Calculated properties

Q: What does DFT-PBEsol give for ZrTi4N5 (space group Immm)?
A: The volume of the conventional unit cell is 196.8 Å³, the number of formula units Z is 2 and the volume per atom is 9.841 Å³.

Task: estimate the DFT-r2SCAN result for Ni5Zn3 (space group Cmmm).
Answer: volume of the conventional unit cell 180.5 Å³ and number of atoms in the cell 16

Task: estimate the DFT-r2SCAN result for NaAgSb (space group F-43m).
Answer: volume of the conventional unit cell (12 atoms) 293.8 Å³

Q: What does DFT-HSE06 give for Rh2CdAu3Zn6 (space group I4mm)?
A: The volume of the conventional unit cell is 369.2 Å³ and the number of formula units Z is 2.

Q: What does DFT-PBEsol give for MnHfF6 (space group R-3)?
A: The volume of the conventional unit cell (hexagonal axes, 24 atoms) is 405.9 Å³.

Q: What does r2SCAN+rVV10 give for Pb2Te3 (space group C2/c)?
A: The volume of the conventional unit cell is 680.6 Å³, the number of atoms in the cell is 20 and the volume per atom is 34.03 Å³.

Q: What does DFT (LDA) give for MoReTe4 (space group P-6m2)?
A: The volume of the conventional unit cell (6 atoms) is 144.0 Å³ and the volume per atom is 24.01 Å³.

Q: What does MACE-MPA-0 (machine-learned potential) give for Na3Hg2In3Te8 (space group P-4)?
A: The volume of the conventional unit cell is 615.1 Å³, the number of formula units Z is 1 and the volume per atom is 38.44 Å³.

Task: estimate the r2SCAN+rVV10 result for CeGdSe3 (space group Pnma).
Answer: volume of the conventional unit cell 520.2 Å³ and number of formula units Z 4

Q: What does DFT-r2SCAN give for Be2ZnSe2Te (space group I-4m2)?
A: The volume of the conventional unit cell is 249.5 Å³, the number of atoms in the cell is 12 and the volume per atom is 20.79 Å³.

Task: estimate the DFT-r2SCAN result for alpha-quartz SiO2 (space group P3221).
Answer: volume of the conventional unit cell (Z = 3) 113.8 Å³

Task: estimate the DFT-r2SCAN result for Bi4Cu4S9 (space group Pnma).
Answer: volume of the conventional unit cell 1454 Å³ and number of atoms in the cell 68

Q: What does DFT-r2SCAN give for AgNiO2 (space group P21/m)?
A: The volume of the conventional unit cell (8 atoms) is 94.56 Å³.

Q: What does DFT-PBEsol give for Al2SiSe (space group I-42d)?
A: The volume of the conventional unit cell is 373.7 Å³, the number of atoms in the cell is 16 and the volume per atom is 23.36 Å³.

Q: What does DFT-r2SCAN give for rhombohedral perovskite BiAlO3?
A: The volume of the conventional unit cell (hexagonal axes) is 332.7 Å³, the number of formula units Z is 6 and the volume per atom is 11.09 Å³.

Task: estimate the r2SCAN+rVV10 result for K4Hf3Se14 (space group C2/c).
Answer: volume of the conventional unit cell (Z = 4) 2377 Å³